r2SCAN+U shifted to the HSE06 gap gives Ni₂Sr₃O₅ in Immm an a-axis refractive index at 589 nm of 2.03, a refractive index along the b axis at 589 nm of 2.29 and a n (E ∥ c, λ = 589 nm) of 2.28.

r2SCAN gives B2 plutonium arsenide a 6d orbital population per Pu atom (occupied states) of 2.2, a 5f orbital population per Pu atom (occupied states) of 5.4, a centroid of the occupied Pu 5f PDOS (EF = 0) of -1.11 eV, a 4s orbital population per As atom (occupied states) of 1.4, a centroid of the occupied As 4s PDOS (EF = 0) of -10.49 eV and a 4p orbital population per As atom (occupied states) of 3.4.

r2SCAN gives Ba2Sb2O7 in Imma a vibrational free energy at 50 K of 60 meV per atom, a vibrational free energy at 100 K of 58 meV per atom, a vibrational free energy at 200 K of 47 meV per atom, a vibrational free energy at 298 K of 28 meV per atom, a vibrational free energy at 600 K of -68 meV per atom and a vibrational free energy at 1000 K of -251 meV per atom.

r2SCAN gives AlZn₃Pt₄La₂ in P4̄m2 a ħω_p of 4.18 eV, a root-mean-square Fermi velocity of 5.28 ×10⁵ m/s, a product of electrical resistivity ρ and carrier mean free path λ of 15.4 ×10⁻¹⁶ Ω m², a minimum unscreened plasma frequency of 3.45 eV, a highest plasma frequency ωp in any direction of 4.50 eV and a ρλ product along the best axis of 13.2 ×10⁻¹⁶ Ω m².

r2SCAN predicts that Y2TiIr3Si4 in P-4m2 (remark: metallic, and in good metals electrons carry most of the heat) has a bulk-to-shear modulus ratio of 3.98, a longitudinal wave velocity of 5.02 km/s, a transverse speed of sound of 2.18 km/s, an average speed of sound of 2.46 km/s, a TD of 284 K and a lower limit of lattice thermal conductivity of 0.79 W/mK.

HSE06 gives holes in TbS2 in P21/c a Seebeck coefficient (1e+18 cm⁻³ doping, 600 K) of 642 μV/K, a Seebeck coefficient (1e+19 cm⁻³ doping, 600 K) of 443 μV/K, a Seebeck coefficient (1e+20 cm⁻³ doping, 600 K) of 246 μV/K and a Seebeck coefficient (1e+21 cm⁻³ doping, 600 K) of 63 μV/K.

r2SCAN gives Hf3Nb2Ge3 in P63/mcm an electronic DOS at the Fermi energy of 0.54 per eV per atom.

r2SCAN gives FePS in P2₁/c an elastic tensor component C46 of -24.8 GPa.

r2SCAN with spin–orbit coupling gives hole transport in WSc₂Ba₃O₉ in P3̄m1 a Seebeck coefficient (1e+18 cm⁻³ doping, 300 K) of 696 μV/K, a Seebeck coefficient (1e+19 cm⁻³ doping, 300 K) of 500 μV/K, a Seebeck coefficient (1e+20 cm⁻³ doping, 300 K) of 314 μV/K and a Seebeck coefficient (1e+21 cm⁻³ doping, 300 K) of 159 μV/K.

PBEsol gives Cu₂ScLaO₂Te₂ in P4mm a harmonic mean of the directional hole effective masses of 0.363 m0.

PBEsol gives W₄Ta₅ in P3̄m1 a frequency of the lowest Γ-point optical mode (negative values denote imaginary frequencies) of 99.44 cm^-1, a phonon-limited basal-plane resistivity at room temperature of 8.085 μΩ cm, an e-ph resistivity at room temperature (I ∥ c) of 9.909 μΩ cm, an electron-phonon interaction constant lambda of 0.415 and an electron mean free path λ (300 K) of 9.480 nm.

r2SCAN+U gives NpPb₂KBr₈ in P2/m a volume magnetization μ0M of 0.10 T.

r2SCAN predicts that RhRuV₂ in Amm2 has an electric field gradient Vzz at Ru of -1.81 ×10²¹ V/m², a quadrupole asymmetry parameter for ruthenium of 0.98, a Ru quadrupolar coupling magnitude of 20.2 MHz, a highest nuclear quadrupole resonance frequency of ruthenium of 5.35 MHz, an electric field gradient Vzz at Rh of 2.18 ×10²¹ V/m² and a quadrupole asymmetry parameter for rhodium of 0.35.

r2SCAN gives Ti₅CuS₁₀ in P1̄ an average Bader charge of Cu of 0.69 e, an average Bader charge of Ti of 1.82 e and an average Bader charge of S of -0.98 e.

HSE06 gives Hf₆N₂O in P3̄1m (at 2.5 GPa) a volume per atom of 15.1 Å³/atom.

r2SCAN predicts that RuCr₃N in Pm3̄m has a maximum on-site magnetic moment of 2.06 μB, a volume magnetization μ0M of 0.00 T, a modulus of the electron spin polarization P(EF) of 0.00 % and a FM stabilisation energy against the most favourable competing order of -217.3 meV per magnetic atom.

r2SCAN with spin–orbit coupling gives n-type carriers in CdCu₂SiSe₃S in Cm (remark: The undoped crystal's own electrons and holes change the coefficient by 10 μV/K or more up to 10¹⁸ per cm³ at 900 K, and the second set's often at heavier doping and lower temperature too. Those values hang on the gap, and on giving electrons and holes the same relaxation time. r2SCAN usually makes a gap too narrow. HSE06 gives these bands a gap of 1.64 eV) a maximum S²σ/τ at 600 K for abs(S) ≥ 100 μV/K of 4.0 ×10¹⁰ W/(m K² s) and a maximum S²σ/τ at 900 K for abs(S) ≥ 100 μV/K of 7.9 ×10¹⁰ W/(m K² s).

HSE06 gives PtMnLi₂O₆ in C2 a calculated minimum direct energy gap of 0.96 eV.

r2SCAN gives Ir₂CuO₆ in P4₂/mnm a shortest Ir–O distance of 1.92 angstrom and a shortest Cu–O distance of 1.96 angstrom.

r2SCAN gives Cd₂RaRb₂O₄ in C2/m an average Bader charge of Rb of 0.82 e, an average Bader charge of Ra of 1.56 e, an average Bader charge of Cd of 1.04 e and an average Bader charge of O of -1.32 e.

r2SCAN predicts that a (010)-oriented surface of SnPb₄Se₂Te₃ in C2/m (6.7 Å film) has a γ_surf of 0.47 J/m^2.

r2SCAN+rVV10 gives Ho₂SmK₃Te₆ in C2/m (remark: 4f levels left out) a calculated minimum direct energy gap of 2.17 eV, a calculated band gap in the presence of spin-orbit coupling of 1.24 eV and a calculated min. direct gap (incl. SOC) of 2.04 eV.

r2SCAN predicts that epsilon-vanadium oxyphosphate in Cc (at 600 K) has a wavenumber below which vibrational modes carry 50% of the heat current of 76 cm^-1 and a wavenumber below which vibrational modes carry 90% of the heat current of 379 cm^-1.

r2SCAN gives Na in an interstitial position in CsC₂N₅ in C2/c an insertion voltage for a single Na atom of -0.24 V, a relaxation volume Ω_rel of an interstitial sodium atom of 11.6 Å3 and a change in total cell magnetisation on addition of one sodium atom of 1 μB.

r2SCAN gives ZnMgSrF₆ in P3̄1c a conduction-band effective mass of 0.56 m0.

r2SCAN with HSE06 band edges gives Fe on C's site in 4H-SiC in P63mc (site 2a at 0 0 0.19) a N_unpaired (q = +3) of 3, a N_unpaired (q = +2) of 2, a N_unpaired (q = +1) of 1, a N_unpaired (q = 0) of 0.00, a N_unpaired (q = -1) of 1 and a N_unpaired (q = -2) of 0.00.

r2SCAN gives HfCo4Sn6 in I-42m a formation energy of 0.02 eV per atom.

DD-RSH-CAM predicts that Ba-site Ru in rhombohedral BTO in R3m (remark: further charges may be stable) has a zero-phonon line energy E_ZPL for capture of an electron by the defect with charge +2 of 2.96 eV, a Franck-Condon shift dFC for capture of an electron by a center of charge +2 of 1.01 eV, an average phonon energy for electron capture in charge state +2 of 73 meV, a lower bound to the Huang-Rhys S factor for electron capture at a centre in charge state +2 of 14.0, a classical NMP barrier (e⁻ capture, initial charge state +2) of 0.93 eV and a vertical emission energy for radiative electron capture by the +2 state of 1.95 eV.

r2SCAN+rVV10 predicts that AgNaKBr₃ in P2₁/m has an effective electron mass in the b direction of 0.42 m0, an effective mass mn* for electrons 2° away from the a axis of 0.57 m0 and an electron effective mass at 2° from the normal to the ab plane of 0.65 m0.

rev-vdW-DF2 gives Ag₃Ni₆NbTi₅ in Cmmm (middle pair) (remark: doubtful: it includes the strain energy of another functional's geometry) a pair interaction energy (negative = attractive) of -0.031 eV.

r2SCAN gives Tc₂RbF₁₁ in Ibam an energy above the convex hull of 0.0 meV per atom, an energy of cohesion of 4.10 eV per atom and a density of 3.25 g/cm³.

r2SCAN predicts that Re₃TaTi in Fmm2 (-2.4% biaxial strain in the (001) plane) has a calculated bandgap of 0.00 eV.